DFT results

crystal  space group  theory  result
rubidium scandium fluoride (RbScF4)  Cmcm  r2SCAN meta-GGA  average Bader charge of Rb 0.92 e; average Bader charge of Sc 2.26 e; average Bader charge of F -0.79 e
sodium copper selenide (NaCuSe2)  Pnnm  r2SCAN meta-GGA  average Bader charge of Na 0.85 e; average Bader charge of Cu 0.50 e; average Bader charge of Se -0.68 e
BaRh intermetallic  Pnma  r2SCAN meta-GGA  average Bader charge of Ba 1.11 e; average Bader charge of Rh -1.11 e
calcium lanthanum gallium oxide (CaLaGaO4)  Pnma  r2SCAN meta-GGA  average Bader charge of Ca 1.58 e; average Bader charge of La 2.19 e; average Bader charge of Ga 1.85 e; average Bader charge of O -1.40 e
Sr5Sb3O  I4/mcm  r²SCAN+rVV10  average Bader charge of Sr 1.41 e; average Bader charge of Sb -1.84 e; average Bader charge of O -1.52 e
CaTaBO5  C2/c  r2SCAN meta-GGA  average Bader charge of Ca 1.62 e; average Bader charge of Ta 3.05 e; average Bader charge of B 2.43 e; average Bader charge of O -1.42 e
Mg2B  R-3m  r2SCAN meta-GGA  average Bader charge of B -1.09 e
Sc3HfZr2N6  C2/m  r2SCAN meta-GGA  average Bader charge of Sc 1.79 e; average Bader charge of Hf 2.18 e; average Bader charge of Zr 2.07 e; average Bader charge of N -1.95 e
Na3Mg(CO3)(PO4)  P2_1/m  r2SCAN meta-GGA  average Bader charge of Na 0.89 e; average Bader charge of Mg 1.77 e; average Bader charge of C 2.34 e; average Bader charge of P 3.88 e; average Bader charge of O -1.52 e
sodium uranium plutonium selenide (Na2U2PuSe6)  C2/m  r²SCAN+rVV10  average Bader charge of Na 0.86 e; average Bader charge of U 1.92 e; average Bader charge of Pu 1.72 e; average Bader charge of Se -1.21 e
bismuth copper chloride (BiCu2Cl6)  C2  r²SCAN+U+rVV10  average Bader charge of Bi 1.75 e; average Bader charge of Cu 0.81 e; average Bader charge of Cl -0.56 e
(NH4)2ReBr6  Fm-3m  r²SCAN+rVV10  average Bader charge of N -1.13 e; average Bader charge of H 0.49 e; average Bader charge of Re 1.49 e; average Bader charge of Br -0.52 e
titanium molybdenum carbide (TiMo2C2)  C2/c  r2SCAN meta-GGA  average Bader charge of Ti 1.56 e; average Bader charge of Mo 0.89 e; average Bader charge of C -1.67 e
CaRhIrAs2  I-4m2  r2SCAN meta-GGA  average Bader charge of Ca 1.45 e; average Bader charge of Rh -0.26 e; average Bader charge of Ir -0.58 e; average Bader charge of As -0.30 e
thallium gold bromide (Tl5AuBr8)  I-4  r²SCAN+rVV10  average Bader charge of Tl 0.67 e; average Bader charge of Au 0.55 e; average Bader charge of Br -0.49 e
Ti2MnNiIr2Ga2  P-4m2  r2SCAN meta-GGA  average Bader charge of Ti 1.44 e; average Bader charge of Mn 0.42 e; average Bader charge of Ni -0.29 e; average Bader charge of Ir -1.69 e; average Bader charge of Ga 0.19 e